Computed values

* Y6SiTe3S2 in C2/m: r2SCAN volume of the conventional unit cell (Z = 2) 620.5 Å³
* ZrTi3O8 in P2: r2SCAN volume of the conventional unit cell 129.2 Å³, number of atoms in the cell 12
* Ir5Ru3 in P4/mmm: PBEsol volume of the conventional unit cell (Z = 1) 110.1 Å³
* C4H7BrINS2 in Cc: HSE06+D3 volume of the conventional unit cell 935.4 Å³, number of formula units Z 4, volume per atom 14.62 Å³
* Cs2MgS3 in P-1: r2SCAN+rVV10 volume of the conventional unit cell (Z = 2) 383.4 Å³
* KCNTe in Pbcm: PBEsol volume of the conventional unit cell (Z = 4) 398.0 Å³
* MgZn2O3 in P3m1: rigid-ion Morse (force field) volume of the conventional unit cell 141.3 Å³, number of atoms in the cell 12, volume per atom 11.77 Å³
* Rb2U3O8(TeO3)2 in P-1: r2SCAN volume of the conventional unit cell 380.3 Å³, number of atoms in the cell 21
* LiBaPO4 in P63: r2SCAN volume of the conventional unit cell 197.1 Å³, number of atoms in the cell 14, volume per atom 14.08 Å³
* AgPdF6 in P-1: r2SCAN volume of the conventional unit cell (Z = 2) 212.6 Å³
* Pb2SeTe in R-3m: MACE-MPA-0 (machine-learned potential) volume of the conventional unit cell (hexagonal axes) 393.2 Å³, number of formula units Z 3, volume per atom 32.77 Å³
* NaGaSb2 in P-421m: r2SCAN+rVV10 volume of the conventional unit cell (Z = 2) 257.7 Å³, volume per atom 32.21 Å³
* CdZn3Se2Te2 in R3m: r2SCAN volume of the conventional unit cell (hexagonal axes) 651.0 Å³, number of atoms in the cell 24
* CuZnS2 in P-4m2: PBE volume of the conventional unit cell (4 atoms) 75.87 Å³, volume per atom 18.97 Å³
* Pb4O7 in Fd-3m: r2SCAN volume of the conventional unit cell (Z = 8) 1292 Å³
* PdPb4 in Ccce: EAM (force field) volume of the conventional unit cell 578.5 Å³, number of atoms in the cell 20, volume per atom 28.92 Å³
* Ca3MgCl8 in C2/m: PET-MAD-S 1.6+D3(BJ) (machine-learned potential) volume of the conventional unit cell (Z = 2) 626.6 Å³
* Sc2Ir11AuIn2 in I4/mmm: PBEsol volume of the conventional unit cell 486.5 Å³, number of formula units Z 2
* YScCS in P-3m1: HSE06 volume of the conventional unit cell 137.0 Å³, number of atoms in the cell 8
* CaBi2O4 in I4/mmm: r2SCAN+rVV10 volume of the conventional unit cell 231.7 Å³, number of formula units Z 2, volume per atom 16.55 Å³
* CsCl-type AgCd: PBEsol volume of the conventional unit cell (2 atoms) 36.36 Å³
* LiYSTe in P3m1: HISS volume of the conventional unit cell (4 atoms) 105.9 Å³, volume per atom 26.48 Å³
* Mg2HfGe3O10 in Cm: MACE-MPA-0 (machine-learned potential) volume of the conventional unit cell (32 atoms) 374.0 Å³
* AgAlSnS4 in Imma: r2SCANh volume of the conventional unit cell 574.8 Å³, number of atoms in the cell 28